Simulation summary

HISS gives diplatinum silicide (I4/mmm) (+3.6% [110]/[001] shear strain) a lowest Γ-point phonon frequency excluding acoustic modes (imaginary reported as negative) of 146.3 cm-1.

SevenNet-l3i5 (machine-learned potential) predicts that MgY2S3 (P-3m1) has a lowest Γ-point phonon frequency excluding acoustic modes (imaginary reported as negative) of 102.2 cm-1.

DFT-r2SCAN gives LT-TiPtGe (+0.8% equibiaxial strain in (001)) a lowest Γ-point phonon frequency excluding acoustic modes (imaginary reported as negative) of 193.8 cm-1.

PET-OMat-S+D3(BJ) (machine-learned potential) predicts that GaSBr (C2/m) has a lowest Γ-point phonon frequency excluding acoustic modes (imaginary reported as negative) of 41.67 cm-1.

PET-MAD-S 1.6 (machine-learned potential) predicts that Hf4In2BN (P-3m1) has a lowest Γ-point phonon frequency excluding acoustic modes (imaginary reported as negative) of 40.61 cm-1.

DFT-PBEsol gives Au3Cu (I4/mmm) (-1.2% equibiaxial strain in (100)) a lowest Γ-point phonon frequency excluding acoustic modes (imaginary reported as negative) of 84.56 cm-1.

BLYP predicts that BaPtIn3 (I4mm) has a lowest Γ-point phonon frequency excluding acoustic modes (imaginary reported as negative) of 36.99 cm-1.

DFT-PBEsol gives BeZn4Se2Te3 (Cm) (at a pressure of 2 GPa) a lowest Γ-point phonon frequency excluding acoustic modes (imaginary reported as negative) of 44.46 cm-1.

SevenNet-0 (machine-learned potential) predicts that ordered In0.75Al0.25P0.75As0.25 (R3m) has a lowest Γ-point phonon frequency excluding acoustic modes (imaginary reported as negative) of 35.41 cm-1.

PET-OMat-S (machine-learned potential) predicts that AgInSn2 (P4/mmm) (+2.25% [100]/[001] shear strain) has a lowest Γ-point phonon frequency excluding acoustic modes (imaginary reported as negative) of 41.35 cm-1.

r2SCAN+D3(BJ) gives SiAsS (P-1) a lowest Γ-point phonon frequency excluding acoustic modes (imaginary reported as negative) of 115.7 cm-1.

DFT-r2SCAN gives VRuCoSi3 (R3m) (at a pressure of 3 GPa) a lowest Γ-point phonon frequency excluding acoustic modes (imaginary reported as negative) of 160.9 cm-1.

DFT-PBEsol predicts that LiGaF4 (Cmmm) has a lowest Γ-point phonon frequency excluding acoustic modes (imaginary reported as negative) of 73.93 cm-1, a mean electronic dielectric constant ε_∞ of 2.235, a directionally averaged lattice thermal conductivity κ_L at 300 K of 6.113 W/m-K, a mean phonon thermal conductivity κ_ph at 300 K, excluding phonon-isotope scattering of 6.132 W/m-K and a long-wavelength index of refraction (isotropic average) of 1.495.

DFT-r2SCAN gives ordered Ga0.4Sc0.6N (R3m) a lowest Γ-point phonon frequency excluding acoustic modes (imaginary reported as negative) of 57.68 cm-1, a mean electronic dielectric constant ε_∞ of 6.152, a long-wavelength index of refraction (isotropic average) of 2.480 and a n_e − n_o of -0.066.

r2SCAN+D3(BJ) predicts that t-elemental selenium (-2.25% equibiaxial strain in (10-10)) has a lowest Γ-point phonon frequency excluding acoustic modes (imaginary reported as negative) of 108.2 cm-1.

PET-OMat-S (machine-learned potential) gives MoP (P-6m2) a lowest Γ-point phonon frequency excluding acoustic modes (imaginary reported as negative) of 371.1 cm-1.